Simulation summary

According to r2SCAN, rorisite (CaClF) (space group P4/nmm) has a net magnetic moment per f.u. of 0.00 Bohr magnetons.
At the r2SCAN+U level, Li3Mn4O8 (space group P43212) shows a magnetic moment per formula unit of 0.00 μB.
According to r2SCAN, tetragonal LiGdAg7Hg16Ga7S32 (space group P-42m) (remark: the magnetic order is undecided) has a magnetic moment of 7.00 μB per formula unit.
According to PBEsol+SOC, tetragonal WCo6 (space group I4/mmm) (remark: another spin order may be lower) has a total spin moment per formula unit of 8.89 μB.